* InAg2Mg8 (Imm2): DFT (r2SCAN) colour parameter L* 92, a* value 0.00, yellowness (b*) 0.00, chroma (C*ab) 0.00
* Al4CuPt3Ca2 (P-4m2): DFT (r2SCAN) colour parameter L* 87, a* value 1, yellowness (b*) 3, chroma (C*ab) 4
* ZrErSb (I4/mmm): DFT (r2SCAN) colour parameter L* 71, a* value 0.00, yellowness (b*) 0.00, chroma (C*ab) 0.00
* MnNiIr2 (P4/mmm): DFT (r2SCAN) colour parameter L* 84, a* value 1, yellowness (b*) -3, chroma (C*ab) 3
* TaWPd6 (Pmm2): DFT (r2SCAN) colour parameter L* 80, a* value -1, yellowness (b*) 0.00, chroma (C*ab) 1
* Ag5Zn (R32): DFT (r2SCAN) colour parameter L* 96, a* value -2, yellowness (b*) 5, chroma (C*ab) 5
* Rh2W (Pnma): DFT (r2SCAN) colour parameter L* 83, a* value 0.00, yellowness (b*) 0.00, chroma (C*ab) 1
* AlRhSc (Pnma): DFT (r2SCAN) colour parameter L* 78, a* value -2, yellowness (b*) 1, chroma (C*ab) 2
* In5AuCa6 (Cmmm): DFT (r2SCAN) colour parameter L* 81, a* value 3, yellowness (b*) 5, chroma (C*ab) 6
* Al3PtPd3Si (R3): DFT (r2SCAN) colour parameter L* 76, a* value -2, yellowness (b*) 0.00, chroma (C*ab) 2
* InAu3Ag4 (Immm): DFT (r2SCAN) colour parameter L* 91, a* value 0.00, yellowness (b*) 14, chroma (C*ab) 14
* PtSc6As2 (P-62m): DFT (r2SCAN) colour parameter L* 70, a* value 9, yellowness (b*) 8, chroma (C*ab) 12
* NiCoTiSi (F-43m): DFT (r2SCAN) colour parameter L* 70, a* value -1, yellowness (b*) -5, chroma (C*ab) 5
* TaMo5 (C2/m): DFT (r2SCAN) colour parameter L* 81, a* value 2, yellowness (b*) -1, chroma (C*ab) 2
* Zn10ZrMg (Pmmm): DFT (r2SCAN) colour parameter L* 80, a* value 2, yellowness (b*) -2, chroma (C*ab) 3
* Nb2Ti2Hf (P2_1/m): DFT (r2SCAN) colour parameter L* 80, a* value 4, yellowness (b*) 4, chroma (C*ab) 5